GaBiV2O8 [P-1]; DFT-PBEsol; calculated band gap 1.71 eV
Zr₄YO₉ [P1], P = 5 GPa; DFT-HSE06; calculated band gap 0.00 eV
Y₃La₇ [Immm]; DFT-r2SCAN; calculated band gap 0.00 eV
CuMo₃ [Immm]; DFT-HSE06; calculated band gap 0.00 eV
RbY(TeO3)2 [Pnma]; HSE06, corrected for spin-orbit coupling; calculated band gap 4.47 eV
VZrO₄ [I4₁/a]; r2SCAN+U; calculated band gap 0.64 eV
NiCoZrHf [Amm2], biaxial ε∥ = +2%, (001) plane; r2SCAN+rVV10; calculated band gap 0.00 eV
SnCuLa₃Se₇ [P6₃], biaxially strained by +2.4% in the (0001) plane, cell otherwise fixed; optB86b-vdW; calculated band gap 1.39 eV